Simulation summary

| crystal | space group | functional | states at the Fermi level per eV per atom of its element (Sc 3d) | states at the Fermi level per eV per atom of its element (Pd 4d) | states at the Fermi level per eV per atom of its element (Cu 3d) | states at the Fermi level per eV per atom of its element (Ga 4s) | states at the Fermi level per eV per atom of its element (Ga 4p) |
|---|---|---|---|---|---|---|---|
| ScPd4CuGa2 | P4/mmm, #123 | r²SCAN | 0.56 | 0.28 | 0.18 | 0.079 | 0.56 |